{"compound": "RbCeCuBr6", "space_group": "P-1", "method": "r²SCAN+rVV10", "total spin moment [μB/formula unit]": 0.00}
{"compound": "cubic Er4GeTe3", "space_group": "Pm-3m, No. 221", "method": "r²SCAN+rVV10", "remark": "4f moments left out", "total spin moment [μB/formula unit]": 0.00}
{"compound": "rhombohedral V2O2BrCl", "space_group": "R3, No. 146", "method": "GGA-PBE", "total spin moment [μB/formula unit]": 4.00}
{"compound": "hexagonal SrBrCl", "space_group": "P-62m, No. 189", "method": "r²SCAN", "total spin moment [μB/formula unit]": 0.00}
{"compound": "trigonal AgRuTaO5", "space_group": "P3, No. 143", "method": "r²SCAN", "total spin moment [μB/formula unit]": 2.0}
{"compound": "tetragonal RbZnH2", "space_group": "P4/mbm, No. 127", "method": "r²SCAN+rVV10", "total spin moment [μB/formula unit]": 0.00}
{"compound": "Nb3SeS3", "space_group": "P63/m", "method": "r²SCAN+rVV10", "total spin moment [μB/formula unit]": 0.00}
{"compound": "tetragonal ScCoSn", "space_group": "P4/nmm, No. 129", "method": "r²SCAN", "total spin moment [μB/formula unit]": 0.00}
{"compound": "tetragonal CoSb2O6", "space_group": "P4_2/mnm, No. 136", "method": "HSEsol", "remark": "in its own antiferromagnetic order", "total spin moment [μB/formula unit]": 0.00}
{"compound": "tetragonal KNaTc2O6", "space_group": "P4/mmm, No. 123", "method": "r²SCAN", "total spin moment [μB/formula unit]": 0.00}
{"compound": "monoclinic Mg(SeCN)2", "space_group": "C2/m, No. 12", "method": "r²SCAN+rVV10", "total spin moment [μB/formula unit]": 0.00}
{"compound": "monoclinic MgHf15Si16", "space_group": "Cm, No. 8", "method": "r²SCAN", "total spin moment [μB/formula unit]": 0.00}
{"compound": "orthorhombic VI2", "space_group": "Pnnm, No. 58", "method": "r²SCAN", "total spin moment [μB/formula unit]": 3.0}
{"compound": "tetragonal Sr2VSi2O8", "space_group": "P4bm, No. 100", "method": "r²SCAN+U", "remark": "the magnetic order is undecided", "total spin moment [μB/formula unit]": 0.00}
{"compound": "Ni2InF8", "space_group": "C2/m", "method": "DFT-LDA", "remark": "not the ground state", "total spin moment [μB/formula unit]": 2.69}
{"compound": "Sc2BeSi3", "space_group": "P6/mmm", "method": "r²SCAN", "total spin moment [μB/formula unit]": 0.00}